DFT results

Ir₃TaLa₂ [R3̄m] was studied in r2SCAN, where its lanthanum 5d density of states at the Fermi energy per eV per lanthanum atom equals 0.40, its lanthanum 4f density of states at the Fermi energy per eV per lanthanum atom equals 0.082, its tantalum 5d density of states at the Fermi energy per eV per tantalum atom equals 0.93 and its iridium 5d density of states at the Fermi energy per eV per iridium atom equals 0.28.